DFT results

According to PBEsol+DMFT, Cu3Co (R-3m, no. 166) (same cell size and shape as CoPt3) has a max. long-lived d moment (PM state) of 1.758 Bohr magnetons and an instantaneous d-shell moment (maximum over sites) of 1.927 Bohr magnetons. According to PBEsol+DMFT, Zn2AuRu (Fm-3m, no. 225) has a max. long-lived d moment (PM state) of 0.129 Bohr magnetons, an instantaneous d-shell moment (maximum over sites) of 1.342 Bohr magnetons and a ratio of the quasiparticle effective mass to the band mass of 1.225. According to PBEsol+DMFT, SnTiSe2Te2 (P2/m, no. 10) has a max. long-lived d moment (PM state) of 0.087 Bohr magnetons, an instantaneous d-shell moment (maximum over sites) of 1.475 Bohr magnetons and a ratio of the quasiparticle effective mass to the band mass of 1.047. According to PBEsol+DMFT, a neutral Ni-on-Ge antisite defect in Ni3Mn2Ge (R-3m, no. 166) (24 atoms per supercell) has a max. long-lived d moment (PM state) of 3.774 Bohr magnetons and an instantaneous d-shell moment (maximum over sites) of 3.887 Bohr magnetons. According to PBEsol+DMFT, Cr-site W in NiPt2Cr (P4/mmm, no. 123) (25% W doping) has a max. long-lived d moment (PM state) of 3.721 Bohr magnetons and an instantaneous d-shell moment (maximum over sites) of 3.916 Bohr magnetons. According to PBEsol+DMFT, ordered Zr0.5Ti0.5Pt5 (C2/m, no. 12) has a max. long-lived d moment (PM state) of 0.063 Bohr magnetons, an instantaneous d-shell moment (maximum over sites) of 1.541 Bohr magnetons and a ratio of the quasiparticle effective mass to the band mass of 1.009. According to PBEsol+DMFT, CrFeIr2 (I-4m2) has a max. long-lived d moment (PM state) of 1.179 Bohr magnetons, an instantaneous d-shell moment (maximum over sites) of 2.366 Bohr magnetons and a ratio of the quasiparticle effective mass to the band mass of 2.117. According to PBEsol+DMFT, Al2Co2Ti (R3m, no. 160) has a max. long-lived d moment (PM state) of 0.378 Bohr magnetons, an instantaneous d-shell moment (maximum over sites) of 1.651 Bohr magnetons and a ratio of the quasiparticle effective mass to the band mass of 1.574. At the PBEsol+DMFT level, ZnCo2Y2 (P4/mbm, no. 127) shows a max. long-lived d moment (PM state) of 0.257 Bohr magnetons and an instantaneous d-shell moment (maximum over sites) of 1.419 Bohr magnetons. At the PBEsol+DMFT level, a neutral vacancy on the Zn sublattice in ZnNi3Si2 (P6/mmm, no. 191) (36 atoms per supercell) shows a max. long-lived d moment (PM state) of 0.061 Bohr magnetons and an instantaneous d-shell moment (maximum over sites) of 0.957 Bohr magnetons. According to PBEsol+DMFT, cubic perovskite SrFeO3 (Pm-3m) (+1% biaxial strain in the (001) plane) has a max. long-lived d moment (PM state) of 3.723 Bohr magnetons and an instantaneous d-shell moment (maximum over sites) of 3.888 Bohr magnetons. At the PBEsol+DMFT level, Sn substituting for Co in AgCoF4 (Cmmm) (1 in 4) (remark: not the ground state; doubtful: the run may have ended in a false, metastable or unconverged electronic or spin state) shows a max. long-lived d moment (PM state) of 2.887 Bohr magnetons and an instantaneous d-shell moment (maximum over sites) of 2.907 Bohr magnetons. At the PBEsol+DMFT level, BaCaRu2O8 (R-3) shows a max. long-lived d moment (PM state) of 1.299 Bohr magnetons and an instantaneous d-shell moment (maximum over sites) of 1.968 Bohr magnetons. According to PBEsol+DMFT, Fe3Nb2Si (P6_3/mmc, no. 194) has a max. long-lived d moment (PM state) of 0.848 Bohr magnetons and an instantaneous d-shell moment (maximum over sites) of 1.923 Bohr magnetons. According to PBEsol+DMFT, ordered Zr0.25Ti0.75Zn2 (P3m1, no. 156) has a max. long-lived d moment (PM state) of 1.016 Bohr magnetons and an instantaneous d-shell moment (maximum over sites) of 1.936 Bohr magnetons. At the PBEsol+DMFT level, B2 AlTi (Pm-3m, no. 221) shows a max. long-lived d moment (PM state) of 0.290 Bohr magnetons, an instantaneous d-shell moment (maximum over sites) of 1.662 Bohr magnetons and a ratio of the quasiparticle effective mass to the band mass of 1.254.